Nd2B8O15 (P2/c) by DFT (r2SCAN) → electron mass (along b) 2.0 m_e, electron mass (normal to the ab plane) 2.3 m_e, electron mass (along a) 5.5 m_e
Cu2GaAl (Pmmn) by DFT (r2SCAN) → volume 13.1 Å³/atom
Tl2Sc2NpS6 (C2/m) by r2SCAN+rVV10 → mean electron effective mass 4.00 m_e
ZrZnSn2 (P4/mmm), at the lattice parameters of ZrZnAl2 by hybrid DFT (HSE06) → lowest optical phonon at the zone centre (negative if imaginary) 124.4 cm⁻¹
monoclinic yttrium niobate, free holes by HSE06+SOC → highest power factor over relaxation time (300 K) 9.5 ×10¹⁰ W/(m K² s), highest power factor over relaxation time (600 K) 24 ×10¹⁰ W/(m K² s), highest power factor over relaxation time (900 K) 32 ×10¹⁰ W/(m K² s)
BaTi5O11 (barium pentatitanate) (P21/c), interstitial Ti by r2SCAN with HSE06 band edges (remark: further charges may be stable) → transition level above valence band (+4/+3) 3.37 eV, transition level below conduction band (+4/+3) 0.92 eV, transition level above valence band (+3/+1) 3.69 eV, transition level above valence band (+1/0) 3.76 eV, transition level below conduction band (+1/0) 0.53 eV
antiperovskite Co3InN by r2SCAN+rVV10 → volume 11.0 Å³/atom
Cs2NaAgF6 (Fm-3m), at a temperature of 300 K by DFT (r2SCAN) → lattice thermal conductivity 1.4 W/(m K), isotopically pure lattice thermal conductivity 1.4 W/(m K), lattice thermal conductivity in 100 nm grains 1.1 W/(m K), lattice thermal diffusivity 0.66 mm²/s, isochoric heat capacity 2.19 MJ/(m³ K), heat capacity weighted anharmonic linewidth percent of frequency 5.9
LuMgHf2N4 (I-4m2) by DFT (r2SCAN) → density 10.85 g/cm³, energy above competing phases 30 meV/atom, cohesive energy 6.57 eV/atom, states at Fermi level 0.15 per eV per atom
K4Mn3F12 (I41/amd) by r2SCAN+U → electron density of states mass 7.3 m_e, effective density of conduction states at 300 K 4.9e+20 per cm³, distance to the next conduction band of its spin 0.02 eV, hole mass 2.9 m_e, hole density of states mass 4.3 m_e, effective density of valence states at 300 K 2.2e+20 per cm³
nickel disilicide (111)/1L-WS2 contact by r2SCAN+rVV10 with HSE06 band edges (remark: this method failed a lab check: a barrier's change between two contacts, against spectra) → electron barrier 0.773 eV, hole barrier 1.293 eV
Na8GeAs4 (Fd-3m), As-site O, Δμ at the growth limit of lowest defect ΔHf by r2SCAN with HSE06 band edges → formation energy with Fermi level at valence band top (charge +1) 0.77 eV, formation energy with Fermi level at valence band top (charge 0) 1.45 eV
La5NaS8 (I-4) by DFT (r2SCAN) (remark: without LO-TO splitting) → highest zone-center phonon frequency 286 cm-1
RbBS2 (R-3c), free holes by r2SCAN+SOC → highest power factor over relaxation time (300 K) 5.2 ×10¹⁰ W/(m K² s), highest power factor over relaxation time (600 K) 7.5 ×10¹⁰ W/(m K² s), highest power factor over relaxation time (900 K) 7.9 ×10¹⁰ W/(m K² s)
Cd(OH)Cl (P63mc) by r2SCAN+rVV10 shifted to the HSE06 gap → onset of direct absorption at 1 per μm 4.58 eV, computed onset above band gap 0.52 eV, onset of direct absorption at 10 per μm 5.58 eV, direct absorption at 589 nm 0.00 per μm, efficiency of an ideal solar cell 0.5 μm thick by direct absorption 0.0 %
spinel Y2CdS4, at a temperature of 300 K by r2SCAN+rVV10 → frequency below which heat is carried (50%) 31 cm-1, frequency below which heat is carried (90%) 112 cm-1